HSE06 predicts that La₂RuP (Amm2) has a unit cell volume of 191.5 Å³ and a number of formula units Z of 2.
r2SCAN+rVV10 predicts that MnCr₃Te₈ (R3̄m) has a unit cell volume (hexagonal axes) of 962.6 Å³, a number of formula units Z of 3 and a volume per atom of 26.74 Å³.